DFT results

K2LiAlF6 in P6_3mc by r2SCAN0 => total spin moment 0.00 μB per formula unit
NaIr2O6 in P-31m by GGA-PBEsol => M_tot 0.00 μB per formula unit
Mg2CdBi2 in P3m1 by r²SCAN => total spin moment 0.00 μB/formula unit
Cs4Pt8Cd3Zn in P2/m by GGA-PBE => net magnetic moment 0.00 μB/formula unit
pyrochlore Hg2Ni2OF6 by r2SCAN+U => total spin moment 0.00 μB per formula unit
CrIr2Ge in Fm-3m by HSE (remark: another spin order may be lower) => total spin moment 4.02 μB/formula unit
delafossite CuRhO2 in R-3m by r2SCAN+U => total magnetic moment per formula unit 0.00 μB
Au5Co in Cmmm by LDA (VWN) (remark: another spin order may be lower) => total magnetic moment 1.63 μB per formula unit
Mn2AgAl3 in P4/mmm by r²SCAN (remark: other calculations of this phase find no net moment) => net moment per formula unit 5.30 μB
Gd3Cu11B4 in P6/mmm by PBE+U (remark: another spin order may be lower) => magnetic moment 23.18 μB per formula unit
B2 VFe by r²SCAN => magnetic moment 0.81 μB/formula unit
Mn5B3 in I4/mcm by GGA-PBE => magnetic moment 7.00 μB/formula unit
ScTi2C3 in I4/mmm by r²SCAN => magnetic moment per formula unit 0.00 μB
CoWMo6 in C2/m by HSE (remark: not the ground state) => total spin moment per formula unit 2.27 μB
Ni2Se in R-3m by r2SCAN+rVV10 => magnetic moment 0.00 μB per formula unit
CrCoIr2 in Pmmn by GGA-PBEsol => magnetic moment 0.00 μB per formula unit